First-principles data

Ca₉Te₂SeC₉ [P-62m] by MGGAC -> hole mass (harmonic mean over directions) 0.556 m_e, median energy of the optical transitions 5.859 eV
Rb₂MnCl₄Br₂ [I4/mmm] by DFT (PBEsol) (remark: without LO-TO splitting) -> top optical phonon 342 cm⁻¹
chalcopyrite CdSnAs2 [I-42d], V on Sn's site, in the growth that favours it most by r²SCAN+rVV10 with HSE06 band edges -> formation energy with Fermi level at valence band top (charge +1) 1.45 eV, formation energy with Fermi level at valence band top (charge 0) 1.35 eV, formation energy with Fermi level at valence band top (charge -1) 1.66 eV
Ag₂SO₄(011) covered by LaRhO₃(001) by r²SCAN+rVV10 -> work of separation 1.42 J/m², shortest distance across 2.22 Å, interface dipole 0.22 eV